Calculated properties

DFT-r2SCAN run on AlFe₄Nb (F4̄3m, cubic) (remark: metallic, and in good metals electrons carry most of the heat) finished: bulk over shear modulus = 1.60, longitudinal sound speed = 6.20 km/s, transverse sound speed = 3.62 km/s, mean sound speed = 4.02 km/s, Debye temperature = 508 K, minimum lattice thermal conductivity = 1.3 W/(m K)
DFT-r2SCAN run on Sc4Ni2ZnGa (R-3m) (remark: metallic, and in good metals electrons carry most of the heat) finished: bulk over shear modulus = 2.17, longitudinal sound speed = 5.54 km/s, transverse sound speed = 2.96 km/s, mean sound speed = 3.31 km/s, Debye temperature = 382 K, minimum lattice thermal conductivity = 0.96 W/(m K)
DFT-r2SCAN run on CoSc₄Zr (C2/m, monoclinic) (remark: metallic, and in good metals electrons carry most of the heat) finished: bulk over shear modulus = 1.66, longitudinal sound speed = 5.28 km/s, transverse sound speed = 3.05 km/s, mean sound speed = 3.39 km/s, Debye temperature = 363 K, minimum lattice thermal conductivity = 0.82 W/(m K)
DFT-r2SCAN run on Cu₆Sc₅Y (Immm, orthorhombic) (remark: metallic, and in good metals electrons carry most of the heat) finished: bulk over shear modulus = 2.32, longitudinal sound speed = 5.11 km/s, transverse sound speed = 2.67 km/s, mean sound speed = 2.99 km/s, Debye temperature = 342 K, minimum lattice thermal conductivity = 0.86 W/(m K)
DFT-r2SCAN run on Al₅Mo (P321, trigonal) (remark: metallic, and in good metals electrons carry most of the heat) finished: bulk over shear modulus = 1.31, longitudinal sound speed = 7.96 km/s, transverse sound speed = 4.90 km/s, mean sound speed = 5.40 km/s, Debye temperature = 650 K, minimum lattice thermal conductivity = 1.6 W/(m K)
DFT-r2SCAN run on Cu₂La₈Zn (C2/m, monoclinic) (remark: metallic, and in good metals electrons carry most of the heat) finished: bulk over shear modulus = 2.16, longitudinal sound speed = 2.89 km/s, transverse sound speed = 1.54 km/s, mean sound speed = 1.72 km/s, Debye temperature = 165 K, minimum lattice thermal conductivity = 0.34 W/(m K)
r2SCAN+rVV10 run on C₁₂H₁₅NO₄ (P1̄, triclinic) finished: bulk over shear modulus = 2.18, longitudinal sound speed = 3.51 km/s, transverse sound speed = 1.87 km/s, mean sound speed = 2.09 km/s, Debye temperature = 306 K, minimum lattice thermal conductivity = 0.97 W/(m K)
DFT-r2SCAN run on OSbSc₂ (Pmmn, orthorhombic) (remark: metallic, and in good metals electrons carry most of the heat) finished: bulk over shear modulus = 3.12, longitudinal sound speed = 5.30 km/s, transverse sound speed = 2.51 km/s, mean sound speed = 2.83 km/s, Debye temperature = 321 K, minimum lattice thermal conductivity = 0.84 W/(m K)
DFT-r2SCAN run on BaPt2B (Ima2) (remark: metallic, and in good metals electrons carry most of the heat) finished: bulk over shear modulus = 3.38, longitudinal sound speed = 3.49 km/s, transverse sound speed = 1.61 km/s, mean sound speed = 1.81 km/s, Debye temperature = 195 K, minimum lattice thermal conductivity = 0.49 W/(m K)
DFT-r2SCAN run on ZnPt3O6 (Cmmm) finished: bulk over shear modulus = 3.23, longitudinal sound speed = 5.31 km/s, transverse sound speed = 2.49 km/s, mean sound speed = 2.80 km/s, Debye temperature = 373 K, minimum lattice thermal conductivity = 1.1 W/(m K)
r2SCAN+U run on AsNiO₆Ti (P3̄1c, trigonal) finished: bulk over shear modulus = 2.01, longitudinal sound speed = 7.32 km/s, transverse sound speed = 4.00 km/s, mean sound speed = 4.46 km/s, Debye temperature = 615 K, minimum lattice thermal conductivity = 1.8 W/(m K)
r2SCAN+rVV10 run on B₂Bi₂CaO₇ (Pnma, orthorhombic) finished: bulk over shear modulus = 1.82, longitudinal sound speed = 4.03 km/s, transverse sound speed = 2.27 km/s, mean sound speed = 2.53 km/s, Debye temperature = 324 K, minimum lattice thermal conductivity = 0.88 W/(m K)
r2SCAN+U run on CaO₉V₄ (P4/n, tetragonal) finished: bulk over shear modulus = 1.40, longitudinal sound speed = 5.85 km/s, transverse sound speed = 3.54 km/s, mean sound speed = 3.91 km/s, Debye temperature = 504 K, minimum lattice thermal conductivity = 1.3 W/(m K)
DFT-r2SCAN run on CaMgZn₁₁ (C2/m, monoclinic) (remark: metallic, and in good metals electrons carry most of the heat) finished: bulk over shear modulus = 1.82, longitudinal sound speed = 4.49 km/s, transverse sound speed = 2.53 km/s, mean sound speed = 2.82 km/s, Debye temperature = 333 K, minimum lattice thermal conductivity = 0.84 W/(m K)
r2SCAN+rVV10 run on AlBa₂PSi (P2₁/m, monoclinic) finished: bulk over shear modulus = 1.97, longitudinal sound speed = 3.86 km/s, transverse sound speed = 2.12 km/s, mean sound speed = 2.37 km/s, Debye temperature = 222 K, minimum lattice thermal conductivity = 0.45 W/(m K)
DFT-r2SCAN run on Ti6NbIn (Pm-3) (remark: metallic, and in good metals electrons carry most of the heat) finished: bulk over shear modulus = 2.89, longitudinal sound speed = 5.37 km/s, transverse sound speed = 2.61 km/s, mean sound speed = 2.94 km/s, Debye temperature = 334 K, minimum lattice thermal conductivity = 0.86 W/(m K)
r2SCAN+U+rVV10 run on Br₄CdMn (R3̄m, rhombohedral) finished: bulk over shear modulus = 1.99, longitudinal sound speed = 2.74 km/s, transverse sound speed = 1.50 km/s, mean sound speed = 1.67 km/s, Debye temperature = 164 K, minimum lattice thermal conductivity = 0.35 W/(m K)
r2SCAN+rVV10 run on Co2Te (Cmcm) (remark: metallic, and in good metals electrons carry most of the heat) finished: bulk over shear modulus = 1.35, longitudinal sound speed = 3.22 km/s, transverse sound speed = 1.96 km/s, mean sound speed = 2.17 km/s, Debye temperature = 247 K, minimum lattice thermal conductivity = 0.58 W/(m K)
DFT-r2SCAN run on Eu2Mo3O12 (C2/c) finished: bulk over shear modulus = 2.11, longitudinal sound speed = 4.40 km/s, transverse sound speed = 2.37 km/s, mean sound speed = 2.65 km/s, Debye temperature = 327 K, minimum lattice thermal conductivity = 0.88 W/(m K)
DFT-r2SCAN run on Ba₃Ge₄Pd₂ (C2/m, monoclinic) (remark: metallic, and in good metals electrons carry most of the heat) finished: bulk over shear modulus = 2.05, longitudinal sound speed = 3.78 km/s, transverse sound speed = 2.06 km/s, mean sound speed = 2.29 km/s, Debye temperature = 227 K, minimum lattice thermal conductivity = 0.49 W/(m K)
r2SCAN+U run on gamagarite (Ba₂FeHO₉V₂) finished: bulk over shear modulus = 2.02, longitudinal sound speed = 5.40 km/s, transverse sound speed = 2.95 km/s, mean sound speed = 3.29 km/s, Debye temperature = 409 K, minimum lattice thermal conductivity = 1.1 W/(m K)
DFT-r2SCAN run on Cu2ZnAsS4 (I-42m) (remark: metallic, and in good metals electrons carry most of the heat) finished: bulk over shear modulus = 4.88, longitudinal sound speed = 4.77 km/s, transverse sound speed = 1.91 km/s, mean sound speed = 2.17 km/s, Debye temperature = 241 K, minimum lattice thermal conductivity = 0.66 W/(m K)
DFT-r2SCAN run on CaAgF6 (P-1) finished: bulk over shear modulus = 2.22, longitudinal sound speed = 4.22 km/s, transverse sound speed = 2.24 km/s, mean sound speed = 2.50 km/s, Debye temperature = 310 K, minimum lattice thermal conductivity = 0.84 W/(m K)
DFT-r2SCAN run on Pt₂Sr₂Zn₃ (C2/m, monoclinic) (remark: metallic, and in good metals electrons carry most of the heat) finished: bulk over shear modulus = 2.29, longitudinal sound speed = 3.59 km/s, transverse sound speed = 1.88 km/s, mean sound speed = 2.11 km/s, Debye temperature = 225 K, minimum lattice thermal conductivity = 0.53 W/(m K)